LDA run on Si(111) terminated with 2/3 H and 1/3 SH under +3% strain finished: energy of grafting = -0.155 eV per site, ionization energy I = 4.85 eV, electron affinity χ = 4.57 eV
GGA-PBEsol run on +1.5%-strained (111)-oriented diamond with a mixed 2:1 nitrogen/chlorine termination finished: energy of grafting = 1.04 eV per site